Simulation summary

With HSE06, we obtain for the rubidium thallium aluminum fluoride RbTl2AlF6 [R-3m] a computed least direct gap of 5.80 eV, a computed band gap with spin-orbit coupling of 5.60 eV and a computed least direct gap with spin-orbit coupling of 5.60 eV.

With HSE06, we obtain for the calcium titanium oxide Ca2TiO4 [I4/mmm] a computed least direct gap of 3.76 eV and a computed band gap with spin-orbit coupling of 3.44 eV.

With HSE06, we obtain for the barium iridium oxide Ba3IrO6 [P21/c] a computed least direct gap of 2.07 eV.

With HSE06, we obtain for wurtzite cadmium(II) selenide a computed least direct gap of 1.58 eV. In experiments on it, the band gap is 1.8 eV (hexagonal).

With HSE06, we obtain for C6H24N4O8 [P-1] a computed least direct gap of 6.21 eV and a computed band gap with spin-orbit coupling of 6.18 eV.

Calculations on the gadolinium manganese vanadium oxide GdMn3V4O12 [R-3] with HSE06 yield a computed least direct gap of 1.56 eV.

Calculations on the potassium sodium thallium chloride K2Na3TlCl6 [C2/m] with HSE06 yield a computed least direct gap of 5.02 eV, a computed band gap with spin-orbit coupling of 4.38 eV and a computed least direct gap with spin-orbit coupling of 4.76 eV.

Calculations on the thallium strontium osmium oxide TlSr2OsO6 [P1] with HSE06 yield a computed least direct gap of 1.02 eV.

With HSE06, we obtain for Hg2CdTe2S [Cmc21] a computed least direct gap of 0.66 eV.

Calculations on HfIrCuSn [F-43m] with HSE06 yield a computed least direct gap of 1.43 eV, a computed band gap with spin-orbit coupling of 0.69 eV and a computed least direct gap with spin-orbit coupling of 1.42 eV.

With HSE06, we obtain for CaIrO4 [Pbcn] a computed least direct gap of 2.08 eV.

Calculations on SrCuAs2O7 [P21/c] with HSE06 yield a computed least direct gap of 4.35 eV.

With HSE06, we obtain for the manganese palladium oxide MnPdO4 [P21212] a computed least direct gap of 2.13 eV, a density of 6.48 g/cm³ and an energy above competing phases of 108 meV/atom.

With HSE06, we obtain for ZnFe2(SeO3)4 [Pc] a computed least direct gap of 3.50 eV.

Calculations on rock salt manganese monotelluride with GW (G₀W₀@r²SCAN) yield a computed least direct gap of 1.68 eV, a computed band gap with spin-orbit coupling of 0.81 eV, a quasiparticle weight at valence top of 0.74 and a quasiparticle weight at conduction bottom of 0.75. In experiments on MnTe (NiAs type, P63/mmc), the smallest direct gap is 1.3 eV (approximate) and the band gap is 1.27 eV.

Calculations on BaCaCl4F16 [I-4] with HSE06 yield a computed least direct gap of 5.29 eV.